DFT results

compound & space group & method & remark & result \\
\hline
hexagonal AcBeSi & P6$_3$/mmc & r²SCAN & - & unit cell volume 134.5 Å³; number of atoms in the cell 6 \\
zinc-blende SiGe & F-43m & LDA & - & unit cell volume 164.7 Å³; number of formula units Z 4; volume per atom 20.59 Å³ \\
Nb3C4 & Pm-3m & r²SCAN & - & unit cell volume (7 atoms) 86.03 Å³ \\
monoclinic sulfur & C2/m & PET-MAD-S 1.6+D3(BJ) (machine-learned potential) & - & unit cell volume 386.1 Å³; number of atoms in the cell 16; volume per atom 24.13 Å³ \\
RbVCl3 & P63/mmc & PBE+U & - & unit cell volume 278.3 Å³; number of atoms in the cell 10; volume per atom 27.83 Å³ \\
hexagonal WSiC$_2$ & P6$_3$mc & SevenNet-0 (machine-learned potential) & - & unit cell volume (Z = 2) 92.65 Å³ \\
ceria (CeO$_2$) & - & GGA-PBEsol & - & unit cell volume 157.3 Å³; number of atoms in the cell 12 \\
orthorhombic Li$_2$SrCl$_4$ & Ama2 & GGA-PBE & - & unit cell volume (Z = 4) 665.0 Å³ \\
IrCoNi2Si4 & Pm & MACE-MPA-0 (machine-learned potential) & - & unit cell volume 101.3 Å³; number of formula units Z 1 \\
rhombohedral Sn$_2$Pb$_3$Se$_2$Te$_3$ & R3m & SevenNet-l3i5 (machine-learned potential) & - & unit cell volume (hexagonal axes, 30 atoms) 965.5 Å³ \\
monoclinic HgP$_2$ & C2/m & GGA-PBEsol & doubtful & unit cell volume 121.7 Å³; number of atoms in the cell 6 \\
rhombohedral Y$_3$Ga$_2$Al$_2$N$_7$ & R3m & GGA-PBEsol & - & unit cell volume (hexagonal axes) 470.1 Å³; number of atoms in the cell 42 \\
orthorhombic indium phosphate & Cmmm & r²SCAN & - & unit cell volume (Z = 2) 119.5 Å³ \\
monoclinic Na$_2$CdSnS$_4$ & C2 & r2SCANh & - & unit cell volume 425.6 Å³; number of formula units Z 2 \\
CrB-type YGe & - & r2SCAN+SOC & - & unit cell volume (8 atoms) 181.8 Å³ \\
monoclinic Ca$_2$TiTaO$_6$ & P2$_1$/c & r²SCAN & - & unit cell volume (Z = 2) 235.6 Å³; volume per atom 11.78 Å³ \\
Hf3ZrO & Pm-3m & MACE-MPA-0 (machine-learned potential) & - & unit cell volume (Z = 1) 90.18 Å³; volume per atom 18.04 Å³ \\
monoclinic ordered Ba$_{0.5}$Ca$_{0.5}$Cu$_4$P$_2$ & C2/m & PET-OMat-S (machine-learned potential) & - & unit cell volume 463.6 Å³; number of atoms in the cell 28 \\
Hf3NbN3 & R3m & HSEsol & - & unit cell volume (hexagonal axes) 266.3 Å³; number of atoms in the cell 21 \\
BaMnCoP2 & I-4m2 & PET-OMat-S (machine-learned potential) & - & unit cell volume (10 atoms) 184.2 Å³ \\
rhombohedral He$_2$NiO$_2$ & R-3m & r2SCAN+rVV10 & - & unit cell volume (hexagonal axes, 15 atoms) 185.1 Å³ \\
hexagonal YGa$_2$ & P6/mmm & GGA-PBEsol & - & unit cell volume 60.59 Å³; number of formula units Z 1 \\
β-Ti$_3$Au & Pm-3n & PET-OMat (a learned potential that was trained on PBE), at its own relaxed structure and not DFT's & - & unit cell volume 133.2 Å³; number of atoms in the cell 8 \\
orthorhombic Pt$_2$Pd$_2$GeNi & Pmmm & SevenNet-l3i5 (machine-learned potential) & - & unit cell volume 99.61 Å³; number of atoms in the cell 6 \\
orthorhombic Ir$_3$Pd$_5$ & Cmmm & vdW-DF2 & - & unit cell volume (16 atoms) 263.4 Å³ \\
orthorhombic Pd$_5$Pt & Cmmm & HSE & - & unit cell volume (Z = 2) 179.0 Å³; volume per atom 14.91 Å³ \\
MgZr3N & Pm-3m & MS-PBEl & - & unit cell volume (Z = 1) 92.58 Å³ \\
tetragonal AuAg$_4$ & I4/mmm & GGA-PBEsol & - & unit cell volume 167.0 Å³; number of formula units Z 2 \\
orthorhombic Mo$_3$FeCo$_2$B$_3$ & Amm2 & MACE-MPA-0 (machine-learned potential) & - & unit cell volume 183.1 Å³; number of formula units Z 2 \\
tetragonal Y$_4$O$_3$ & I4/mmm & OFR2 & - & unit cell volume 224.4 Å³; number of formula units Z 2 \\
tetragonal MnN$_4$ & I4$_1$/amd & r²SCAN & - & unit cell volume (20 atoms) 285.4 Å³ \\
triclinic Sc$_5$Ni & P-1 & r²SCAN & - & unit cell volume 130.9 Å³; number of formula units Z 1; volume per atom 21.82 Å³ \\